Compound	Symmetry	Method	Shear modulus [GPa]	Elastic modulus [GPa]	ν	D_calc [g/cm³]	K [GPa]	A^U
O6 W1 Yb2	P2/c, No. 13	r²SCAN	81.8	211	0.29	9.64	168	0.22
La2Mg3Zn3Ge3	P-62m	r²SCAN	59.9	141	0.17	5.57	71.7	0.02
AgPtAsO6	P-31c	r²SCAN	35.8	97.8	0.37	7.75	105	7.4
Ga2 Tb1	P6/mmm, No. 191	r²SCAN	64.1	153	0.19	7.93	80.3	0.16